First-principles data

Mg2NCl (space group R-3m) | the RPA on formation and cohesion (on r2SCAN's orbitals) | RPA cohesive energy 3.57 eV per atom | compound formation energy from RPA total energies -1.40 eV per atom
spinel CdIn2O4 (space group Fd-3m) | the RPA on formation and cohesion (on r2SCAN's orbitals) | RPA cohesive energy 3.97 eV per atom
Ba2Nb5O9 (space group P4/mmm) | the RPA on formation and cohesion (on r2SCAN's orbitals) | RPA cohesive energy 6.54 eV per atom | compound formation energy from RPA total energies -2.76 eV per atom
SrC2 (space group Pa-3) | the RPA on formation and cohesion (on r2SCAN's orbitals) | RPA cohesive energy 5.44 eV per atom | compound formation energy from RPA total energies -0.20 eV per atom; vs measured: SrC2 (I4/mmm): formation enthalpy = -18 kcal/mol, or -0.26 eV/atom (298 K)
ordered Sr2Hf0.5Ti0.5O4 (space group Pbam) | the RPA on formation and cohesion (on r2SCAN's orbitals) | RPA cohesive energy 5.93 eV per atom